Rb2O in R-3m, rhombohedral was studied in rev-vdW-DF2, where its calculated energy gap of a single layer in vacuum equals 0.16 eV.

Within r²SCAN, TaTeI in R3m is found to have a calculated energy gap of a single layer in vacuum of 1.19 eV.